| crystal | case | method | binding energy of one added Fe atom [eV] | volume that one added Fe atom takes up [Å³] | change of the cell's net moment with one Fe atom added [μB] |
|---|---|---|---|---|---|
| modified spinel magnesium orthosilicate | $\mathrm{Fe_{i}}$ center | r2SCAN meta-GGA | -7.51 | 15.1 | 2 |